CuAuLi8 (I41/a), +1% biaxial strain in the (001) plane, other dimensions held by DFT-PBEsol -> density of electronic states g(E) within roughly 0.4 eV on either side of the Fermi level 0.373 states/eV per atom, strain energy E$_{s}$ 0.580 meV atom⁻¹, mean biaxial stress (tension positive) 0.570 GPa